Calculated properties

[DFT-r2SCAN] PbPa2O7 (space group R-3m): E_hull = 72 meV per atom, cohesive energy = 6.46 eV atom⁻¹, density = 9.74 g/cm³, ΔEf with SOC = -2.905 eV atom⁻¹
[vdW-DF-cx] DyAsTe (space group Pnma, #62) (remark: 4f moments left out): magnetic moment = 0.00 μ_B/atom
[r²SCAN+rVV10] sodium silver zinc chloride (NaAgZn2Cl6) (space group C2/c, #15): E_hull = 12 meV per atom, cohesive energy = 2.96 eV atom⁻¹, density = 3.33 g/cm³
[SOGGA] magnesium mercury zinc selenide (Mg2HgZn2Se5) (space group Cm, #8), Vac_Zn^× (site 1 of 2), 30-atom cell, from the pure elements (remark: doubtful: it includes the strain energy of another functional's geometry): defect formation enthalpy ΔHf = 3.40 eV
[DFT-r2SCAN] RbY(SeO4)2 (space group P-3): number of electrons in occupied 2p states per O atom = 4.9, occupied O 2p band centre relative to the VBM = -1.85 eV
[TASK] intermetallic Ti2Cu3Al (space group Cmmm, #65), (010) surface, 6.3 Å film: electron work function = 3.54 eV
[DFT-r2SCAN] PdSb2O6 (space group P4_2/mnm, #136), at 300 K: cubic anharmonicity of the forces at classical thermal amplitudes as a percentage of the harmonic term = 14, 4ph percentage of the scattering rate of heat-carrying modes = 7, 100 × κC/(κP + κC) = 1
[r²SCAN with HSE06 band edges] γ-Ge3N4 (space group Fd-3m, #227), C_N: zero-phonon line (ZPL) for electron capture at q = 0 = 2.13 eV, lattice relaxation energy for electron capture by the 0 charge state = 0.60 eV, mean phonon energy ħω for electron capture at q = 0 = 69 meV, lower bound on the HR factor for electron capture at charge 0 = 8.6, PL band maximum ħω_max for radiative capture of a CBM electron in charge state 0 = 1.54 eV
[vdW-DF-cx] L12-ordered CrPt3: magnetic moment = 0.68 μ_B/atom [lab value: saturation moment per atom = 0.545 μB (Cu3Au type, 0 K, ordered state)]
[r²SCAN+rVV10] SF6 (space group C2/m): bandgap pressure coefficient αP = 5.3 meV/GPa, calculated V(dE_g/dV) = -0.07 eV, calculated volume deformation potential of the minimum direct band gap = -0.19 eV, inverse volume compressibility = 12.7 GPa [lab value: SF6 (phase not stated): bulk modulus = 2.62 GPa]
[DFT-r2SCAN] μ-phase Ta6Ni7: ΔEf = -0.25 eV atom⁻¹
[DFT-r2SCAN] intermetallic Ti4PdAu (space group P4/mmm, #123): electronic density of states at the Fermi level N(EF) = 0.61 per eV per atom
[DFT-r2SCAN] strontium tantalum vanadium oxide (SrTa2V2O11) (space group Cc, #9): V/N = 14.8 Å³ per atom
[r²SCAN+rVV10] intermetallic Hf2Co2In (space group P4/mbm, #127), (100) surface, 10.6 Å film: surface energy = 2.19 J/m²
[an independent-particle absorption spectrum (r²SCAN, shifted to HSE06's gap)] HfMo6S8 (space group R-3) (remark: by direct transitions alone, 0.10 eV above the indirect gap): E(α = 1 μm⁻¹) = 1.00 eV
[DFT-r2SCAN] scandium rhodium iridium silicide (ScRhIrSi2) (space group I-4m2, #119): temperature coefficient of resistance (TCR) at 300 K = 0.38 % per K, 77 K resistivity = 2.8 micro-ohm cm, resistivity of a 8 nm nanowire along the most favorable of the three axes at 300 K = 23 micro-ohm cm, 300 K current-weighted mean free path of conduction electrons = 8.5 nm, Drude lifetime τD at T = 300 K = 12 fs, electron thermal conductivity ke at 300 K (WF law) = 37 W/m-K